## Ce7O12 [R-3], (0001) surface
r²SCAN results
remark: on (0001), next to O
energy of CH4's fragments side by side in r2SCAN: 1.08 eV

## hexagonal TaGe2 (tantalum digermanide) [P6422], using the TaSi2 cell parameters
optB88-vdW results
remark: doubtful
density of states within about 0.2 eV of the Fermi level: 0.349 states/eV per atom